With r²SCAN+rVV10, we obtain for CsRb2YI6 (R3) a calculated minimum direct band gap of 4.01 eV and a calculated fundamental gap including spin–orbit effects of 3.73 eV.

Calculations on orthorhombic As1 Fr1 S3 (Immm) with HSE yield a calculated minimum direct band gap of 2.47 eV, a calculated fundamental gap including spin–orbit effects of 2.46 eV and a calculated lowest direct energy gap with spin–orbit effects of 2.46 eV.

In the lab, WO3 (P21/c) shows a smallest direct gap of 3.5 eV (direct optical gap, photoelectrochemical). Calculations on monoclinic WO3 (P21/c) (on the r2SCAN structure) with r²SCANh yield a calculated minimum direct band gap of 2.77 eV.

With r²SCAN+rVV10, we obtain for triclinic C14H12BrClOS (P1) a calculated minimum direct band gap of 3.67 eV.

With HSE, we obtain for rhombohedral Cd1 Cl8 Mn3 (R-3m) a calculated minimum direct band gap of 4.55 eV.

Calculations on monoclinic Cs3 Se3 Tl1 (C2/m) with HSE yield a calculated minimum direct band gap of 2.48 eV, a calculated fundamental gap including spin–orbit effects of 2.36 eV and a calculated lowest direct energy gap with spin–orbit effects of 2.36 eV.

With HSE, we obtain for tetragonal Ce1 Cu2 F8 Tl1 (I422) a calculated minimum direct band gap of 1.92 eV.

Calculations on monoclinic C7H6FNO (P21/c) with r²SCAN+rVV10 yield a calculated minimum direct band gap of 3.96 eV.